lanthanum telluride LaTe₃ in Cmcm by r2SCAN+rVV10 => unit cell volume 517.3 Å³, number of formula units Z 4
Hf3Ti2C2N3 in R3m by GGA-PBEsol => volume of the unit cell (hexagonal axes) 327.4 Å³, number of atoms in the cell 30
ScAg4 in I4/mmm by r²SCAN => cell volume 182.0 Å³, number of atoms in the cell 10
Ba1 Bi1 Na1 O6 Zr1 in F4̄3m by optB88-vdW => cell volume V 603.4 Å³, number of atoms in the cell 40
silver mercury aluminum oxide AgHgAl₂O₄ in P6̄m2 by r²SCAN => unit cell volume 92.80 Å³, number of formula units Z 1
gadolinium platinum germanide GdPtGe in Pnma by r²SCAN => cell volume V (Z = 4) 237.4 Å³
strontium tin titanium oxide Sr₃SnTiO₇ in I4mm by GGA-PBE => cell volume V 340.7 Å³, number of formula units Z 2
rock-salt ZnTe in Fm3̄m by r²SCAN => volume of the unit cell 188.5 Å³, number of atoms in the cell 8
fergusonite PrNbO₄ by HSE => cell volume V 327.4 Å³, number of formula units Z 4
As1 Sb1 Te3 in C2/m by rev-vdW-DF2 => unit cell volume (20 atoms) 618.8 Å³
intermetallic Zr₃PdAu₅Al₃ in Imm2 by GGA-PBEsol => cell volume (Z = 2) 419.8 Å³
kesterite Cu2ZnSnSe4 in I-4 by HSE => cell volume (Z = 2) 375.5 Å³, volume per atom 23.47 Å³
lanthanum yttrium platinum silicide LaYPt₄Si₄ in Cmmm by PET-OMAD-S (machine-learned potential) => conventional cell volume (Z = 2) 357.9 Å³, volume per atom 17.89 Å³
Cd3 Hg3 S4 Te2 in P3m1 by GGA-PBEsol => volume of the unit cell 336.6 Å³, number of formula units Z 1
scandium copper germanide Sc₆Cu₂Ge in Immm by r²SCAN => unit cell volume 727.6 Å³, number of atoms in the cell 36
silver indium fluoride Ag₅InF₈ in C2/m by r²SCAN => conventional cell volume 438.1 Å³, number of atoms in the cell 28